{"formula": "HgCu2SiSe2S2", "sg": "C2", "xc": "r2SCAN meta-GGA", "ε(0)": 14.6}